Compound, Symmetry, Functional, Remark, Result, expt.
Ta3AsP6O24, R3, DFT-r2SCAN, -, ε_∞ 3.24; ionic dielectric constant 14.6; optical index n 1.80; optical birefringence 0.027; reflectance in the transparent region below the gap 0.082; electronic polarizability α_e 49.3 Å³ per formula unit, -
YCo(CN)6, P63/mmc, DFT-HSE06, -, ε_∞ 2.26; optical index n 1.50; optical birefringence 0.039; reflectance in the transparent region below the gap 0.040; electronic polarizability α_e 21.8 Å³ per formula unit, -
K2NaAlP2, Ibam, r2SCAN and r2SCAN+rVV10, -, ε_∞ 5.20; ionic dielectric constant 4.44; optical index n 2.28; optical birefringence 0.245; reflectance in the transparent region below the gap 0.152; electronic polarizability α_e 20.7 Å³ per formula unit, -
bismuthinite (Bi2S3), Pnma, DFT-HSE06, -, ε_∞ 10.0, electronic permittivity 10.9 (orthorhombic)
Na5Al3F14, P4/mnc, DFT-r2SCAN, has imaginary modes, "ε_∞ 1.86; optical index n 1.36; optical birefringence 0.007; reflectance in the transparent region below the gap 0.024; electronic polarizability α_e 13.3 Å³ per formula unit; ω_LO,max 731 cm⁻¹", "refractive index 1.33 (chiolite), size of the birefringence 0.007 (chiolite, single crystal, at 589 nm)"
Y4CoCr3O12, P-1, r2SCAN+U and HSE06, -, ε_∞ 4.82; ionic dielectric constant 10.6; optical index n 2.20; optical birefringence 0.036; reflectance in the transparent region below the gap 0.140; electronic polarizability α_e 28.9 Å³ per formula unit, -
Sr2ZnO3, Immm, DFT-HSE06, -, ε_∞ 3.72; optical index n 1.93; optical birefringence 0.099; reflectance in the transparent region below the gap 0.101; electronic polarizability α_e 10.2 Å³ per formula unit, -
Lu2Ge2O7, P41212, DFT-HSE06, -, ε_∞ 3.38; optical index n 1.84; optical birefringence 0.009; reflectance in the transparent region below the gap 0.087; electronic polarizability α_e 14.6 Å³ per formula unit, -